{"compound": "hexagonal KPb₂C₂O₆F", "space_group": "P6₃/mmc", "method": "r2SCAN+D3(BJ)", "direction-averaged hole mass mh (harmonic mean) [m_e]": 0.927}
{"compound": "monoclinic CdBiS₂I", "space_group": "C2/m", "method": "DFT (r2SCAN)", "remark": "doubtful", "direction-averaged hole mass mh (harmonic mean) [m_e]": 0.579}
{"compound": "Rb3K2LiP2", "space_group": "R-3m", "method": "TASK", "remark": "doubtful", "direction-averaged hole mass mh (harmonic mean) [m_e]": 2.411}
{"compound": "trigonal Al₄Se₃SCl₄", "space_group": "P3m1", "method": "PBEsol+D3", "remark": "doubtful", "direction-averaged hole mass mh (harmonic mean) [m_e]": 0.971}
{"compound": "rhombohedral Sr₂AuP", "space_group": "R3m", "method": "WC", "remark": "doubtful", "direction-averaged hole mass mh (harmonic mean) [m_e]": 1.641}
{"compound": "triclinic Zn₂MnNbO₆", "space_group": "P1", "method": "DFT (r2SCAN)", "direction-averaged hole mass mh (harmonic mean) [m_e]": 1.317, "Hill shear modulus [GPa]": 74.21, "modulus of elasticity (Hill average) [GPa]": 194.2, "highest spin moment of any atom [μB]": 3.405, "ν (Hill average)": 0.309, "polycrystalline longitudinal sound velocity [km/s]": 6.794}
{"compound": "monoclinic Au₂ZnSiS₃Te", "space_group": "Cm", "system": "cell parameters taken from Au₂CdSiS₃Te", "method": "DFT-PBEsol", "remark": "doubtful: the gap is so narrow that the bands may be inverted", "direction-averaged hole mass mh (harmonic mean) [m_e]": 0.402}
{"compound": "monoclinic MgCd₃Zn₂Se₆", "space_group": "Cm", "method": "PBEsol+D3(BJ)", "direction-averaged hole mass mh (harmonic mean) [m_e]": 0.270}
{"compound": "tetragonal Rb₂Na₂SeTe", "space_group": "P4mm", "method": "DFT-PBEsol", "remark": "doubtful", "direction-averaged hole mass mh (harmonic mean) [m_e]": 1.028}
{"compound": "C14H12Br4", "space_group": "P-1", "system": "at 0.5 GPa", "method": "r2SCAN+D3(BJ)-ATM", "direction-averaged hole mass mh (harmonic mean) [m_e]": 1.665}
{"compound": "KLiS", "space_group": "P4/nmm", "system": "on the lattice of RbLiS", "method": "DFT (LDA)", "remark": "doubtful", "direction-averaged hole mass mh (harmonic mean) [m_e]": 1.099}
{"compound": "rhombohedral ScGaAl₂N₄", "space_group": "R3m", "method": "DFT (r2SCAN)", "direction-averaged hole mass mh (harmonic mean) [m_e]": 0.744}
{"compound": "trigonal ZnPbSeTe", "space_group": "P3m1", "method": "SCAN", "direction-averaged hole mass mh (harmonic mean) [m_e]": 0.346}
{"compound": "hexagonal WTe₂", "space_group": "P-6m2", "system": "-1.5% biaxial strain parallel to (0001), zero out-of-plane strain", "method": "rev-vdW-DF2", "direction-averaged hole mass mh (harmonic mean) [m_e]": 0.672, "energy relative to the unstrained structure [meV/atom]": 6.045, "average in-plane normal stress (+ tensile, − compressive) [GPa]": -2.512}
{"compound": "trigonal HfPt₃S₈", "space_group": "P-3m1", "method": "r2SCAN+rVV10", "direction-averaged hole mass mh (harmonic mean) [m_e]": 1.539}
{"compound": "triclinic CuFeBr₂I₂", "space_group": "P1", "system": "(001) biaxial strain, ε = +2%", "method": "hybrid DFT (HSE06)", "direction-averaged hole mass mh (harmonic mean) [m_e]": 2.344, "highest spin moment of any atom [μB]": 3.931, "energy relative to the unstrained structure [meV/atom]": 0.447, "average in-plane normal stress (+ tensile, − compressive) [GPa]": 0.093}